| Crystal | Theory | Calculated band gap volume deformation potential [eV] | Calculated direct band gap deformation potential ∂Eg,dir/∂ln V [eV] |
|---|---|---|---|
| molybdomenite (PbSeO3) | DFT (r2SCAN) | -1.66 | -1.66 |